Computed values

## SnGeO4 in F-43m
rigid-ion Morse (force field) results
cell volume: 592.2 Å³
number of formula units Z: 4
volume per atom: 24.68 Å³

## Sc2NbAs3 in I4/mmm
PET-OMat-S (machine-learned potential) results
cell volume V (12 atoms): 236.6 Å³

## Nb3Ni3C in Fd-3m
DFT-PBEsol results
unit cell volume: 1420 Å³
number of formula units Z: 16
volume per atom: 12.68 Å³

## AuAsO4 in C2/c
DFT (r2SCAN) results
volume of the unit cell (Z = 4): 368.0 Å³

## GaIn3N3As in P3m1
DFT-PBEsol results
cell volume V: 135.1 Å³
number of atoms in the cell: 8

## B1 magnesium selenide
PBE+D3 results
volume of the conventional unit cell: 165.8 Å³
number of formula units Z: 4

## Cd1 Mg1 P4 Si2 in I-4
DFT (r2SCAN) results
unit cell volume (16 atoms): 336.7 Å³

## YNbO4 in P2/c
SevenNet-l3i5+D3(BJ) (machine-learned potential) results
cell volume: 148.8 Å³
number of atoms in the cell: 12

## CaF2 in Fm-3m
rMS-RPBEl results
unit cell volume (12 atoms): 173.7 Å³

## LaCu2In in Fm-3m
DFT-PBEsol results
conventional cell volume: 311.0 Å³
number of formula units Z: 4

## In2GaP3 (indium gallium phosphide) in P3m1
DFT-PBEsol results
unit cell volume: 283.2 Å³
number of formula units Z: 2

## Mo4 S7 Se1 in Cm
r2SCAN+D3(BJ) results
volume of the conventional unit cell: 436.5 Å³
number of formula units Z: 2

## Sr2Pt2In in C2/c
DFT (r2SCAN) results
conventional cell volume (20 atoms): 503.8 Å³

## lithium iron arsenate in I-4
r2SCAN+U results
volume of the conventional unit cell: 185.4 Å³
number of atoms in the cell: 14

## BaCdAu2Ga intermetallic in I-4m2
HSE12 results
unit cell volume: 249.7 Å³
number of atoms in the cell: 10

## C1 S1 Ti1 Zn1 in R3m
SevenNet-l3i5 (machine-learned potential) results
unit-cell volume (hexagonal axes): 210.3 Å³
number of atoms in the cell: 12

## Ge1 Te3 Y4 in Cmmm
DFT (r2SCAN) results
unit-cell volume: 457.4 Å³
number of formula units Z: 2
volume per atom: 28.59 Å³

## zinc-blende ZnS
Stillinger-Weber (force field) results
unit-cell volume: 158.0 Å³
number of formula units Z: 4

## Fe3PdN in Pm-3m
DFT-PBEsol results
cell volume V (5 atoms): 54.84 Å³

## omega-niobium in P6/mmm
HSEsol results
volume of the conventional unit cell: 53.50 Å³
number of atoms in the cell: 3

## GdNi3 intermetallic in R-3m
DFT (r2SCAN) results
unit cell volume (hexagonal axes, 36 atoms): 513.4 Å³

## KLiS in P4/nmm
PET-OMAD-S (machine-learned potential) results
volume of the conventional unit cell (6 atoms): 125.9 Å³
volume per atom: 20.98 Å³

## Hg2 Mg2 Se1 Te3 in Pm
PBE+D3(BJ) results
volume of the unit cell: 254.7 Å³
number of formula units Z: 1

## Rh2Ga2Ge (rhodium gallium germanide) in P-3m1
DFT-PBEsol results
cell volume: 76.91 Å³
number of atoms in the cell: 5

## HfVGe2 (hafnium vanadium germanide) in Imm2
hybrid DFT (HSE06) results
remark: doubtful: it relaxed to a cell whose proportions differ from the given one's by over 8%
cell volume (Z = 2): 141.5 Å³

## CuAlTeS in Cc
hybrid DFT (HSE06) results
unit cell volume (Z = 4): 364.3 Å³
volume per atom: 22.77 Å³

## Hf3Al2 intermetallic in P42/mnm
DFT (r2SCAN) results
unit cell volume (Z = 4): 391.6 Å³

## KLaSn2O6 (potassium lanthanum tin oxide) in P4/mmm
PBEsol+U results
unit cell volume: 133.6 Å³
number of formula units Z: 1

## Mg2CdS3 (magnesium cadmium sulfide) in Fdd2
hybrid DFT (HSE06) results
unit-cell volume: 2260 Å³
number of formula units Z: 16

## Y3AuCu2 intermetallic in P4/mmm
DFT-PBEsol results
volume of the conventional unit cell (Z = 1): 125.4 Å³

## B3 Ba3 F3 Mg2 O9 Zn1 in R3
DFT-PBE results
cell volume V (hexagonal axes, 63 atoms): 882.3 Å³
volume per atom: 14.00 Å³

## La4RuAu intermetallic in C2/c
DFT-PBEsol results
volume of the unit cell: 668.6 Å³
number of atoms in the cell: 24